Computed values

Formula	Symmetry	Functional	Result
La3Ga2Al9	Immm	r2SCAN	interband ε2 (3 eV) 17; interband ε2 (5 eV) 6.6
Dy2Ni3B6	Cmmm, No. 65	r2SCAN	interband ε2 (0.5 eV) 51; interband ε2 (0.75 eV) 35; interband ε2 (1 eV) 37; interband ε2 (1.25 eV) 35; interband ε2 (1.5 eV) 29; interband ε2 (2 eV) 17
Sc6SiS4	Cmcm, No. 63	r2SCAN	interband ε2 (0.5 eV) 69; interband ε2 (0.75 eV) 37; interband ε2 (1 eV) 31; interband ε2 (1.25 eV) 25; interband ε2 (1.5 eV) 17; interband ε2 (2 eV) 7.7
PtAg3Au12	P4/mmm, No. 123	r2SCAN	interband ε2 (3 eV) 7.5; interband ε2 (5 eV) 4.7
SrHf4S8	R-3m, No. 166	r2SCAN	interband ε2 (0.5 eV) 5.8; interband ε2 (0.75 eV) 1.0; interband ε2 (1 eV) 0.29; interband ε2 (1.25 eV) 0.08; interband ε2 (1.5 eV) 0.03; interband ε2 (2 eV) 0.05
ScHf2Te4	C2/m, No. 12	r²SCAN+rVV10	interband ε2 (0.5 eV) 26; interband ε2 (0.75 eV) 13; interband ε2 (1 eV) 13; interband ε2 (1.25 eV) 11; interband ε2 (1.5 eV) 9.2; interband ε2 (2 eV) 5.6
Hf3NiPdAuAl3	P-6, No. 174	r2SCAN	interband ε2 (0.5 eV) 31; interband ε2 (0.75 eV) 36; interband ε2 (1 eV) 35; interband ε2 (1.25 eV) 37; interband ε2 (1.5 eV) 28; interband ε2 (2 eV) 22
Hf6GeBi2	P-62m	r2SCAN	interband ε2 (0.5 eV) 29; interband ε2 (0.75 eV) 35; interband ε2 (1 eV) 32; interband ε2 (1.25 eV) 33; interband ε2 (1.5 eV) 29; interband ε2 (2 eV) 30
ScRuSi	Pnma	r2SCAN	interband ε2 (0.5 eV) 47; interband ε2 (0.75 eV) 28; interband ε2 (1 eV) 22; interband ε2 (1.25 eV) 25; interband ε2 (1.5 eV) 18; interband ε2 (2 eV) 19
HfTaNb2	P4/mmm, No. 123	r2SCAN	interband ε2 (3 eV) 16; interband ε2 (5 eV) 17
Hf4GaC2As	P-6m2, No. 187	r2SCAN	interband ε2 (0.5 eV) 23; interband ε2 (0.75 eV) 17; interband ε2 (1 eV) 16; interband ε2 (1.25 eV) 16; interband ε2 (1.5 eV) 20; interband ε2 (2 eV) 14
La3CuO	Pnma, No. 62	r2SCAN	interband ε2 (3 eV) 5.0; interband ε2 (5 eV) 5.0